Simulation summary

## rhombohedral As1 Ga1 S1 Zn1 [R3m]
hybrid DFT (HSE06) results
remark: with a line 81% as strong at 310 cm⁻¹
position of the strongest IR peak (HSE06): 241 cm⁻¹

## Ca3YGe2SbTeO14 [Pmna], start: r²SCAN, carriers: holes
G0W0@r2SCAN, with spin-orbit coupling where it matters, at 300 K results
G0W0 hole density-of-states effective mass: 3.50 m_0

## rhombohedral Ga3 Ru4 Zr1 [R-3m]
DFT (r2SCAN) results
absorption cross section per unit volume of a small sphere in water from 400 to 700 nm: 11 μm²/μm³
absorption cross section per unit volume of a small sphere in water from 700 to 1350 nm: 6.9 μm²/μm³

## orthorhombic B2 Co1 Mo2 [Immm], Mo 3d core electrons, reference: molybdenum, in space group 229
DFT (r2SCAN) results
E_B referred to the Fermi level: 227.97 eV
core-level ΔE_b: 0.07 eV
initial-state contribution to the core-level shift: 0.14 eV
final-state contribution to the core-level shift: -0.07 eV

## rhombohedral Al4 Li1 Pd2 [R-3m]
DFT (r2SCAN) results
E_form: -0.66 eV atom⁻¹

## orthorhombic B2 P2 Rb2 S9 [Pmn21]
r2SCAN+rVV10 results
electron effective mass along a: 0.41 m_0
electron effective mass along the c axis: 3.0 m_0
electron effective mass along the b axis: 3.2 m_0

## EuNi2P4 [Fddd]
DFT (r2SCAN) results
remark: metallic, and in good metals electrons carry most of the heat
ratio of bulk modulus to shear modulus: 2.09
longitudinal sound velocity v_L: 5.76 km/s
transverse acoustic velocity: 3.11 km/s
mean acoustic wave velocity: 3.48 km/s
T_Debye: 408 K
minimum lattice contribution to the thermal conductivity: 1.0 W/m·K

## orthorhombic Ca2 Ga1 In1 Se5 [Cmc21]
r2SCAN+SOC results
valence-band spin splitting: 0.00 meV
valence-band spin-splitting coefficient α: 0.10 eV Å
conduction-electron spin splitting: 0.00 meV
coefficient α of the linear-in-k spin splitting in the conduction band: 0.20 eV Å